Computed values

## MoN/10 ML AlN/GaN under −2% strain with In in channel plane 2
LDA results
remark: planes in order from the GaN
sheet density: 30.8 10¹²/cm²
mean barrier height: 1.81 eV
least buckling of a nitride plane: 0.57 Å
depth of the electron gas: 3.43 Å
subband splitting: 1.08 eV

## B20 RuSi
DFT-PBE results
lowest optical phonon at the zone centre (negative if imaginary): 158.9 cm⁻¹